Computed values

r²SCAN run on Ti5In2C3 [R-3m] finished: unit cell volume (hexagonal axes) = 420.9 Å³, number of atoms in the cell = 30
PBEsol run on Cu3Ba2P3 [Immm] finished: cell volume V = 614.1 Å³, number of formula units Z = 4
r2SCAN+U run on NiZnPb2O6 [R3] finished: cell volume (hexagonal axes) = 363.9 Å³, number of formula units Z = 3, volume per atom = 12.13 Å³
r²SCAN run on AlGa3Au2 [C2221] finished: volume of the conventional unit cell = 430.1 Å³, number of atoms in the cell = 24, volume per atom = 17.92 Å³
PBEsol run on Nb5P3 [I4/mcm] finished: unit-cell volume (32 atoms) = 478.1 Å³
r2SCAN+rVV10 run on RuI2Br [Amm2] finished: volume of the unit cell (16 atoms) = 494.6 Å³
PET-MAD-S 1.6 (machine-learned potential) run on Ba2SbNbTe6 [P-3m1] finished: cell volume V = 362.9 Å³, number of atoms in the cell = 10
r²SCAN run on BiO2 [I41/amd] finished: volume of the conventional unit cell = 210.9 Å³, number of atoms in the cell = 12
PBEsol+D3 run on Ba2SeTe [R3m] finished: unit cell volume (hexagonal axes) = 452.6 Å³, number of formula units Z = 3
HSE06 run on ZrTi3Ta4Si4 [I4mm] finished: unit-cell volume = 404.4 Å³, number of formula units Z = 2
r²SCAN run on MgZrSb2O8 [P2] finished: cell volume V (12 atoms) = 139.6 Å³
HSE06 run on SrH2PbO2Br2 [Cm] finished: cell volume V (Z = 2) = 319.3 Å³
LDA run on AlIn2ScN4 [Pmm2] finished: conventional cell volume = 87.21 Å³, number of formula units Z = 1
PBEsol run on SnS2 [Fd-3m] finished: volume of the conventional unit cell (Z = 16) = 1111 Å³
PBEsol run on CdMg3Se2Te2 [Pmmm] finished: conventional cell volume = 188.8 Å³, number of formula units Z = 1, volume per atom = 23.61 Å³
r²SCAN run on WMg2Ca2Sb2O12 [C2/m] finished: unit cell volume (38 atoms) = 497.0 Å³
r²SCAN run on Ru2CaO6 [P-31m] finished: volume of the unit cell = 113.9 Å³, number of formula units Z = 1
r²SCAN run on Zn3Mo [Pm-3m] finished: volume of the unit cell = 55.97 Å³, number of atoms in the cell = 4
r2SCAN+U run on NaV4O5 [Cm] finished: cell volume = 414.0 Å³, number of formula units Z = 4
PET-OMAD-S (machine-learned potential) run on Sc2PBi [P63/mmc] finished: unit cell volume = 173.5 Å³, number of atoms in the cell = 8, volume per atom = 21.69 Å³
SOGGA run on ZrSc7Sb4 [I-42m] finished: unit cell volume (24 atoms) = 535.8 Å³
r2SCAN+U run on CoCrZrO5 [P4/nmm] finished: unit cell volume = 201.1 Å³, number of atoms in the cell = 16
PBE run on CoZrP [F-43m] finished: unit cell volume (Z = 4) = 185.3 Å³
r²SCAN run on HfW2O6 [P42/mnm] finished: unit cell volume = 209.3 Å³, number of atoms in the cell = 18
r²SCAN run on ZnPd2CoSc4 [R-3m] finished: conventional cell volume (hexagonal axes) = 415.7 Å³, number of formula units Z = 3
r²SCAN run on Nd8TaO32As7 [P1] finished: conventional cell volume (Z = 1) = 645.6 Å³
PBE run on AgTi3 [Pm-3m] finished: unit cell volume = 68.60 Å³, number of formula units Z = 1
r²SCAN run on Ni4GeSi3 [Pm] finished: conventional cell volume = 98.00 Å³, number of atoms in the cell = 8
r²SCAN run on Nb4CrSb4 [I4/m] finished: cell volume (18 atoms) = 378.4 Å³
r2SCAN+rVV10 run on MoNb2O6 [P21/c] finished: unit-cell volume = 410.4 Å³, number of formula units Z = 4, volume per atom = 11.40 Å³
r²SCAN run on CuNaSe [P4/nmm] finished: unit cell volume (6 atoms) = 112.1 Å³, volume per atom = 18.69 Å³
OFR2 run on TiWIr6 [P-6m2] finished: unit-cell volume = 114.2 Å³, number of atoms in the cell = 8